Formula  Symmetry  Method  Unit cell volume [Å³]  Number of atoms in the cell  Volume per atom [Å³]
MgGa5  P6/mmm  r²SCAN+rVV10  115.3  6  19.21